Simulation summary

Q: What does r²SCAN with independent particles and r²SCAN's gap, at long wavelengths give for MnZrO₃ (space group R3c, #161) (gap: own, wavelength: 370, thickness: 500)?
A: The index of refraction n(λ → ∞) at the independent-particle level is 2.22 and the long-wavelength birefringence in the independent-particle approximation is 0.060.